Computed values

| compound | space group | system | method | remark | result | lab value |
|---|---|---|---|---|---|---|
| Cu1 Ni9 V2 | P4/mmm | - | r2SCAN meta-GGA | - | lightness (L*) 87; a* -1; CIE b* 1; C* (CIELAB color) 2 | - |
| Cu1 In1 S4 Sn1 | Imma | electron transport | r²SCAN with spin–orbit coupling | The undoped crystal's own electrons and holes change the coefficient by 10 μV/K or more up to 10¹⁸ per cm³ at 600 K and up to 10¹⁹ at 900 K, and the second set's often at heavier doping and lower temperature too. Those values hang on the gap, and on giving electrons and holes the same relaxation time. r2SCAN usually makes a gap too narrow. HSE06 gives these bands a gap of 1.32 eV | Seebeck coefficient (1e+18 cm⁻³ doping, 300 K) -419 μV/K; Seebeck coefficient (1e+19 cm⁻³ doping, 300 K) -252 μV/K; Seebeck coefficient (1e+20 cm⁻³ doping, 300 K) -119 μV/K; Seebeck coefficient (1e+21 cm⁻³ doping, 300 K) -27 μV/K | - |
| Hg2 Si1 Te4 | I4̄ | - | DD-RSH-CAM with spin-orbit coupling | - | computed DD-RSH-CAM Eg(min. direct) − Eg(fundamental) 0.00 eV | - |
| Ba2 Ca1 O6 Pu1 | C2/m | - | r2SCAN meta-GGA | - | formation energy from the elements -3.1 eV per atom | Ba2 Ca1 O6 Pu1 (phase not stated): formation enthalpy = -3067.5 kJ/mol, or -3.1793 eV/atom (single crystal, 298.15 K) |
| RbKHgZnAs2 | P3m1 | - | r²SCAN+rVV10 | - | dNN(Hg–As) 2.54 Å; dNN(Zn–As) 2.54 Å; dNN(K–Zn) 3.52 Å; dNN(Rb–As) 3.67 Å | - |
| FeMoSbO6 | P42nm | - | r²SCAN+U | - | Néel temperature TN 64 K; T_ord (mean field) 97 K; asymptotic Curie temperature -0.84 K; energy span of the magnon dispersion 60 meV; largest spin-wave velocity 3.8 km/s; slowest magnon speed 3.0 km/s | - |
| Fm-3m Ir(100) on Pm-3m BaZrO3(100) | - | - | r²SCAN+rVV10 | - | shortest nearest-neighbour distance across the interface 2.20 Å; interfacial dipole energy 2.71 eV | - |
| fcc Th(111) on a monoclinic Y₂Si₂O₇(010) substrate | - | - | r²SCAN+rVV10 | - | shortest nearest-neighbour distance across the interface 2.35 Å; interfacial dipole energy 2.24 eV | - |
| Ag3 Pb1 Se4 | I4̄2m | - | r²SCAN+rVV10 | - | crystallographic density Dx 6.42 g/cm³; signed distance to the hull of all other phases (positive above) 140 meV atom⁻¹; cohesive energy 3.03 eV per atom; electronic DOS g(EF) 0.52 per eV per atom | - |
| Fe1 La1 O6 W1 | Pc | - | r²SCAN+U | - | elastic modulus c11 267 GPa; elastic modulus c12 129 GPa; elastic modulus c13 138 GPa; elastic modulus c22 259 GPa; elastic modulus c23 108 GPa; elastic modulus c33 270 GPa | - |
| Ca2 Co1 La6 Ru1 | Fm3̄m | - | r2SCAN meta-GGA | - | net magnetization 0.0 μB per atom | - |
| Ag3 N1 O3 Se1 | R3c | missing O atom, in equilibrium with the competing phases the host would decompose into | r²SCAN with HSE06 band edges | further charges may be stable | E_form at the VBM (q = 0) -0.05 eV | - |
| TiPd2In2 | Pmmn | - | r2SCAN meta-GGA | - | dNN(Ti–Pd) 2.66 Å; dNN(Pd–In) 2.67 Å | - |
| Cd2 Te5 Tl5 | C2/m | element: Tl | r2SCAN meta-GGA | - | average screening-induced shift of the thallium 4f7/2 level 0.44 eV | - |
| Cs2 K2 O4 Ru1 | C2/m | - | r2SCAN meta-GGA | - | n-type DOS effective mass 6.5 m_e; Nc at 300 K 4.1e+20 per cm³; energy difference from the first conduction band to the next with the same spin 0.67 eV; hole effective mass 19 m_e; valence band DOS mass 13 m_e; effective valence band density of states (300 K) 1.1e+21 per cm³ | - |
| Hf2Co7 | Fmmm | - | r2SCAN meta-GGA | - | n(Hf 5d) per atom summed over filled states 3.3; normalized first moment of the occupied Hf 5d projected density of states about EF -2.84 eV; n(Co 3d) per atom summed over filled states 7.8; normalized first moment of the occupied Co 3d projected density of states about EF -2.70 eV | - |
| IrPCl2 | P3m1 | - | r²SCAN+rVV10 | - | average electron effective mass 0.73 m_e | - |
| C-type Dy₂O₃ | - | B incorporated on the O sublattice | r²SCAN with HSE06 band edges | further charges may be stable | emission bandwidth at 300 K for hole capture by a center of charge +2 0.58 eV | - |
| Al1 Ga1 Sc1 | Pnma | - | r2SCAN meta-GGA | - | rigidity modulus 57.3 GPa; Young's modulus 142 GPa; Poisson's ratio 0.24; crystallographic density Dx 4.36 g/cm³; K 91.5 GPa; elastic anisotropy index Aᵁ 0.29 | - |
| Al1 Cu2 S3 | Imm2 | - | r2SCAN meta-GGA | - | elastic modulus c44 44.5 GPa; elastic modulus c55 43.0 GPa; elastic modulus c66 16.6 GPa | - |
| Fe4 Ga2 O9 | P3̄c1 | - | r2SCAN meta-GGA | - | largest local moment 3.76 μ_B; magnetic polarization J 0.00 T; min(E_non-FM) − EFM -291 meV per magnetic atom | - |
| Cl4 I2 Pd1 Tl2 | C2/m | - | r²SCAN+rVV10 | - | Vzz at the Tl nucleus -3.87 ×10²¹ V/m²; EFG asymmetry (Tl) 0.47; Vzz at the I nucleus 117 ×10²¹ V/m²; EFG asymmetry (I) 0.07; magnitude of CQ(I) 1949 MHz; highest I NQR frequency 584 MHz | - |
| Br4 O1 Re1 | I4/m | - | r²SCAN+rVV10 | - | dNN(Re–O) 1.85 Å; dNN(Re–Br) 2.46 Å | - |
| Ba1 Bi1 Li1 S3 | Pnma | - | HSE06 hybrid DFT | - | computed minimum vertical gap between the valence and conduction bands 2.34 eV; computed band gap including spin-orbit coupling 1.28 eV; computed Eg^dir (with SOC) 1.63 eV | - |